## LaPtGaN (space group P4/nmm)
LDA results
unit cell volume: 135.3 Å³
number of atoms in the cell: 8
volume per atom: 16.91 Å³